Sr3Pa2ZrN6 in C2/m / r²SCAN / density of states at the Fermi energy including spin-orbit interaction 0.55 per eV per atom
CsCl-type PrHg(110) grown on triclinic HfZrO4(001) [baddeleyite (001)] / r2SCAN+rVV10 (remark: this method failed a lab check: work of separation) / W_sep 1.49 J m⁻²
tetragonal perovskite BaTiO3, lanthanum incorporated on the titanium sublattice (LaTi) / DD-RSH-CAM (remark: further charges may be stable; By its imaginary polar vibration the perfect crystal would distort at 0 K, and these numbers are for the undistorted form) / zero-phonon energy for electron capture at a centre of charge 0 3.28 eV / relaxation energy E_rel (electron capture, initial charge 0) 1.31 eV / average phonon energy for electron capture in charge state 0 57 meV / lower limit of the Huang-Rhys parameter for electron capture at q = 0 23.0 / classical CC-diagram barrier to nonradiative electron trapping by a defect of charge 0 0.74 eV / emission peak energy for radiative electron capture in charge state 0 1.97 eV
U2Re2C3 in C2/m / r²SCAN / occupied C 2p band centre relative to E_F -4.38 eV
Ca2LaCu2Ge2 in R-3m / r2SCAN+rVV10 / absorption cross section per particle volume (C_abs/V) for a small sphere immersed in water, 400 to 700 nm 24 μm²/μm³ / absorption cross section per particle volume (C_abs/V) for a small sphere immersed in water, 700 to 1350 nm 8.5 μm²/μm³
MgBeSn2As4 in I-4 / r2SCAN+rVV10 / atomic volume 24.6 Å³/atom
CdI2/PtTe2 van der Waals heterostructure / r2SCAN+rVV10 with HSE06 band edges / conduction band offset of CdI2 with respect to PtTe2 0.312 eV
InGaPaCl6 in P-31c / r2SCAN+rVV10 / energy above hull (E_hull) 77 meV per atom / cohesive energy (E_coh) 3.91 eV atom⁻¹ / ρ 3.56 g/cm^3 / E_form (SOC) -1.636 eV atom⁻¹